Calculated properties

trigonal YAgSeS (space group #156) was studied in r²SCAN+SOC, where its unit-cell volume (Z = 3) equals 297.4 Å³.

cubic TiNbV4 (space group #216) was studied in WC, where its unit-cell volume equals 349.5 Å³, its number of formula units Z equals 4 and its volume per atom equals 14.56 Å³.

tetragonal MnCoSn (space group #107) was studied in HISS (remark: doubtful), where its unit-cell volume equals 99.88 Å³ and its number of atoms in the cell equals 6.

Within DFT (r2SCAN), Pt4Au5 (space group I4/mmm) is found to have a unit-cell volume (Z = 2) of 296.3 Å³.